Calculated properties

| crystal | symmetry | system | functional | remark | result |
|---|---|---|---|---|---|
| RhBiSb | P2_1/c | - | DFT (r2SCAN) | - | crystal density 10.21 g/cm³; E_hull (compound itself excluded from the hull) -11 meV atom⁻¹; atomization energy per atom 3.80 eV atom⁻¹; total density of states (TDOS) at EF 0.09 per eV per atom |
| Ga28.57Zn14.29O57.14 glass (at.%) | - | - | r2SCAN+rVV10 | a learned potential made the glass | minimum thermal conductivity κ_min at 300 K from the Cahill model 1.0 W/(m K); high-temperature limit of the Cahill-Pohl minimum thermal conductivity 1.1 W/(m K); vL 5.24 km s⁻¹; transverse elastic wave velocity 2.74 km s⁻¹ |
| MgZr6Zn | Pm-3 | - | DFT (r2SCAN) | - | interband ε2 at 0.5 eV 110; interband ε2 at 0.75 eV 68; interband ε2 at 1 eV 51; interband ε2 at 1.25 eV 53; interband ε2 at 1.5 eV 28; interband ε2 at 2 eV 19 |
| ordered Al0.25In0.75P0.5As0.25Sb0.25 | P1 | - | HISS | - | lowest optical-branch frequency at the BZ center (negative for an imaginary mode) 67.70 cm⁻¹ |
| TiMo5 | C2/m | - | DFT (r2SCAN) | - | main component Vzz of the EFG tensor at Ti -0.56 ×10²¹ V/m²; titanium electric field gradient (EFG) asymmetry parameter 0.54; modulus of the titanium nuclear quadrupole coupling e²Qq/h 3.34 MHz; position of the highest-frequency peak in the titanium NQR spectrum 0.693 MHz |
| CSi3 | P3m1 | - | hybrid DFT (HSE06) | - | density of states within about 0.2 eV of the Fermi energy 0.125 states/eV per atom |
| Fr2KSbBr6 | Fm-3m | - | r2SCAN+rVV10 | - | Bader partial charge averaged over Fr sites 0.89 e; Bader partial charge averaged over K sites 0.81 e; Bader partial charge averaged over Sb sites 1.47 e; Bader partial charge averaged over Br sites -0.68 e |
| UNi4Al | F-43m | +3% equibiaxial strain in (001) | r2SCAN+rVV10 | - | strain-induced change in total energy 15.24 meV atom⁻¹; avg. in-plane stress (+ = tension) 5.925 GPa |
| Na3(SeO4)F | P-43m | - | r2SCAN shifted to the HSE06 gap | - | direct absorption onset at α = 10 μm⁻¹ 6.97 eV; direct-transition absorption coefficient α(589 nm) 0.00 per μm; ideal PCE at 0.5 μm absorber thickness (direct transitions only) 0.0 % |
| La3InO6 | Cmc21 | O vacancy, site 8b at 0.16 0.01 0.27 | r2SCAN with HSE06 band edges | further charges may be stable | no. of unpaired electrons for defect charge +2 0.00; no. of unpaired electrons for defect charge +1 1; no. of unpaired electrons for defect charge 0 0.00 |
| Y6SbTe5 | C2/m | - | r2SCAN+rVV10 | - | ħω_p 4.47 eV; rms electron group velocity at EF 6.64 ×10⁵ m/s; resistivity–mean free path product (ρλ) 17.2 ×10⁻¹⁶ Ω m²; minimum plasma energy ħω_p 4.24 eV; ωp,max 4.66 eV; product of resistivity and electron mean free path along the most favourable axis 16.2 ×10⁻¹⁶ Ω m² |
| TiV3Se8 | R-3m | - | r2SCAN+rVV10 | - | net magnetization 0.29 μ_B/atom |
| CrB-type NbB | - | - | DFT (r2SCAN) | - | E_f -0.85 eV atom⁻¹ |
| interface of CdTe with CdxMg1−xTe (x = 0.8125) grown on CdTe(110) | - | - | HSE06+SOC | - | CBO (Cd0.8125Mg0.1875Te − CdTe) 0.164 eV; VBO (CdTe − Cd0.8125Mg0.1875Te) 0.120 eV; computed energy gap of CdTe 1.266 eV; computed energy gap of Cd0.8125Mg0.1875Te 1.551 eV |
| La3NiPd2 | P2_1/m | - | DFT (r2SCAN) | - | occupation n_5d per La atom 2.2; occupied La 5d band centre relative to EF -2.03 eV; occupation n_4f per La atom 0.2; occupied La 4f band centre relative to EF -1.96 eV; occupation n_3d per Ni atom 8.9; occupied Ni 3d band centre relative to EF -1.63 eV |
| MoPt6Ga | P4/mmm | - | DFT (r2SCAN) | - | nearest-neighbour Mo–Pt distance 2.76 Å; NN Pt–Pt separation 2.76 Å; nearest-neighbour Pt–Ga distance 2.78 Å |
| NiSc2SbO6 | P-1 | - | r2SCAN+U+rVV10 | - | E_f -2.63 eV atom⁻¹ |
| Sr6AmO8 | Fm-3m | - | r2SCAN shifted to the HSE06 gap | - | refractive index in the long-wavelength limit 1.83; electronic dielectric constant 3.34; RI at 589 nm 1.88; direct absorption onset at α = 1 μm⁻¹ 2.70 eV; computed absorption edge offset above Eg 0.16 eV |
| ZrNi4P2 | P4_2/mnm | - | MACE-MPA-0 (machine-learned potential) | - | E_f -0.81 eV atom⁻¹ |
| Y3CuAs2O2 | R3m | - | r2SCAN+rVV10 | - | cell volume per atom 18.1 Å³ per atom |
| Sc3Sb2Se | Immm | (103) facet | r2SCAN+rVV10 | - | surface formation energy 0.69 J/m² |
| MgTaGe | - | (001) film, about 14 Å thick (on the ordered crystal's own axes), with Al for the outermost Mg | optB88-vdW | - | density of states within about 0.2 eV of the Fermi energy 0.487 states/eV per atom |
| CrGe2F6 | C2/c | - | r2SCAN+U+rVV10 | - | spacing between the uppermost valence band and the next one of like spin 0.00 eV |
| ReO3-type WO3 | - | shear strain of +4.5% between the [001] and [110] directions | hybrid DFT (HSE06) | - | ⟨dNN⟩ 1.892 Å; shortest O–neighbor distance in the first coordination shell 1.891 Å; distance from O to its farthest first-shell neighbor 1.892 Å |